DFT results

r2SCAN + spin-orbit coupling run on TiFeNiGa in F-43m finished: Ni orbital moment for magnetization along the c axis = 0.018 μB, orbital contribution to the Ni magnetic moment with spins oriented along the a axis = 0.011 μB
r2SCAN + spin-orbit coupling run on Hf3Mn2Co7 in R-3m finished: Mn orbital moment for magnetization along the c axis = 0.003 μB
r2SCAN + spin-orbit coupling run on Co₃RhAl₄ in P4/mmm finished: Rh orbital moment for magnetization along the c axis = 0.003 μB, orbital contribution to the Rh magnetic moment with spins oriented along the a axis = 0.006 μB
r2SCAN + spin-orbit coupling run on NiPd₂ in Immm finished: orbital moment μL of Ni for b-axis magnetisation = 0.083 μB, orbital moment μL of Pd for b-axis magnetisation = 0.029 μB, Ni orbital moment for magnetization along the c axis = 0.081 μB, Pd orbital moment for magnetization along the c axis = 0.030 μB
r2SCAN + spin-orbit coupling run on Zr₂TaFe in P4mm finished: Ta orbital moment for magnetization along the c axis = -0.019 μB, Fe orbital moment for magnetization along the c axis = 0.038 μB, orbital contribution to the Fe magnetic moment with spins oriented along the a axis = 0.038 μB
r2SCAN + spin-orbit coupling run on TiVSb in Pmmn finished: Ti orbital moment for magnetization along the c axis = -0.011 μB, V orbital moment for magnetization along the c axis = -0.018 μB, orbital contribution to the Ti magnetic moment with spins oriented along the a axis = -0.007 μB, orbital contribution to the V magnetic moment with spins oriented along the a axis = -0.014 μB
r2SCAN + spin-orbit coupling run on Sc2CoNi3 in P63/mmc finished: Sc orbital moment for magnetization along the c axis = -0.001 μB, Co orbital moment for magnetization along the c axis = 0.085 μB, Ni orbital moment for magnetization along the c axis = 0.017 μB, Co orbital moment for magnetization along [120] = 0.068 μB
r2SCAN + spin-orbit coupling run on Cs₂K₄Fe₂O₅ in C2/m finished: orbital moment μL of Fe for b-axis magnetisation = 0.038 μB, mL(Fe) with the spin axis along [1 0 0.91] = 0.030 μB
r2SCAN + spin-orbit coupling run on La₂Co₂Ag in Cmmm finished: Co orbital moment for magnetization along the c axis = 0.060 μB, orbital contribution to the Co magnetic moment with spins oriented along the a axis = 0.060 μB
r2SCAN + spin-orbit coupling run on HfCo₂Cu in P4/mmm finished: Co orbital moment for magnetization along the c axis = 0.030 μB, orbital contribution to the Co magnetic moment with spins oriented along the a axis = 0.044 μB
r2SCAN + spin-orbit coupling run on Nb2Mn3Ir in C2/m finished: Nb orbital moment for magnetization along [110] = -0.003 μB, mL(Nb) with the spin axis along [−0.49 1 −0.48] = 0.000 μB
r2SCAN + spin-orbit coupling run on Au₂MnSn in P4/mmm finished: Au orbital moment for magnetization along the c axis = 0.017 μB, orbital contribution to the Au magnetic moment with spins oriented along the a axis = 0.016 μB
r2SCAN + spin-orbit coupling run on Y₃Co₂Pd in P4/mmm finished: Co orbital moment for magnetization along the c axis = 0.051 μB, Pd orbital moment for magnetization along the c axis = -0.003 μB, orbital contribution to the Co magnetic moment with spins oriented along the a axis = 0.054 μB, orbital contribution to the Pd magnetic moment with spins oriented along the a axis = 0.006 μB
r2SCAN + spin-orbit coupling run on Ni₂Rh₄Zn in C2/m finished: orbital moment μL of Ni for b-axis magnetisation = 0.055 μB
r2SCAN + spin-orbit coupling run on ScNbCoRu in F-43m finished: orbital contribution to the Sc magnetic moment with spins oriented along the a axis = -0.005 μB, orbital contribution to the Co magnetic moment with spins oriented along the a axis = 0.047 μB
r2SCAN + spin-orbit coupling run on Co2RhGa3 in P4/mmm finished: Co orbital moment for magnetization along the c axis = 0.026 μB, orbital contribution to the Co magnetic moment with spins oriented along the a axis = 0.028 μB